silicon (Si) was studied in GGA-PBE, where its unit cell volume equals 163.1 Å³, its number of atoms in the cell equals 8 and its volume per atom equals 20.39 Å³. Y6Ga2O (Fm-3m, no. 225) was studied in AM05, where its unit cell volume (Z = 4) equals 829.8 Å³ and its volume per atom equals 23.05 Å³. Li4AgB2 (P-3m1, no. 164) was studied in r2SCAN+rVV10, where its unit cell volume (7 atoms) equals 99.61 Å³ and its volume per atom equals 14.23 Å³. Within PET-OMat-S (machine-learned potential), rocksalt scandium arsenide is found to have a unit cell volume of 165.6 Å³, a number of formula units Z of 4 and a volume per atom of 20.70 Å³. sodium tantalate (NaTaO3) (R3c, no. 161) was studied in r2SCAN meta-GGA, where its volume of the unit cell (hexagonal axes) equals 355.0 Å³ and its number of formula units Z equals 6. Within SevenNet-0 (machine-learned potential), PtNiAl2 (P4/mmm, no. 123) (remark: doubtful: it relaxed to a cell whose proportions differ from the given one's by over 8%) is found to have a volume of the unit cell (4 atoms) of 53.29 Å³. Within r2SCAN meta-GGA, Nb2As3 (C2/m, no. 12) is found to have a unit cell volume of 388.6 Å³, a number of atoms in the cell of 20 and a volume per atom of 19.43 Å³. Al3BC3 (Pnma, no. 62) was studied in r2SCAN meta-GGA, where its unit cell volume (Z = 4) equals 318.6 Å³ and its volume per atom equals 11.38 Å³. Within r2SCAN meta-GGA, TiV2B2C (Cmmm, no. 65) is found to have a cell volume (Z = 6) of 339.8 Å³ and a volume per atom of 9.440 Å³. YScFe2O6 (P-3m1) was studied in GGA-PBE, where its unit cell volume (10 atoms) equals 120.4 Å³ and its volume per atom equals 12.04 Å³. Al4P2AsSb (Pm, no. 6) was studied in GFN1-xTB (tight binding), where its unit cell volume equals 177.5 Å³ and its number of atoms in the cell equals 8. Within HSE06 hybrid DFT, cesium calcium bromide (CsCaBr3) (Cmcm, no. 63) is found to have a unit cell volume (20 atoms) of 741.5 Å³. Sb6O8Se (R-3, no. 148) was studied in HSE06 hybrid DFT, where its volume of the unit cell (hexagonal axes, 45 atoms) equals 828.5 Å³. Ca2Mg3La (P4/mmm) was studied in r2SCAN meta-GGA, where its cell volume V equals 189.0 Å³ and its number of formula units Z equals 1. α-PbO2-type calcium chloride was studied in DFT-LDA, where its cell volume V (12 atoms) equals 306.0 Å³. SbB3N4 (Imm2, no. 44) was studied in GFN1-xTB (tight binding), where its unit cell volume equals 214.3 Å³ and its number of atoms in the cell equals 16. Within r2SCAN meta-GGA, HfNbC (Pmn21) is found to have a cell volume V (Z = 2) of 91.18 Å³. Within PET-OMat-S (machine-learned potential), ordered Sc0.6Al0.4N (Immm, no. 71) is found to have a cell volume (20 atoms) of 208.8 Å³. Within r2SCAN meta-GGA, BaSiSe3 (C2/m, no. 12) is found to have a volume of the conventional unit cell (20 atoms) of 583.7 Å³ and a volume per atom of 29.19 Å³. Within GGA-PBE, RuIn3 (P4_2/mnm, no. 136) is found to have a volume of the unit cell of 369.9 Å³ and a number of formula units Z of 4. arsenic triselenide (As2Se3) (C2, no. 5) was studied in r2SCAN+rVV10, where its cell volume equals 533.4 Å³, its number of atoms in the cell equals 20 and its volume per atom equals 26.67 Å³. Within r2SCAN meta-GGA, K7NaZn4Ge4O15(O2) (P2_1, no. 4) is found to have a volume of the unit cell (66 atoms) of 986.7 Å³. Na2LiICl4 (C2/m, no. 12) was studied in r2SCAN+rVV10, where its conventional cell volume (16 atoms) equals 374.1 Å³. B2 ruthenium aluminide was studied in LAK, where its volume of the conventional unit cell equals 27.08 Å³, its number of formula units Z equals 1 and its volume per atom equals 13.54 Å³.